Simulation summary

NiCd (space group P4/mmm, No. 123) / DFT-r2SCAN / energy of formation 0.08 eV/atom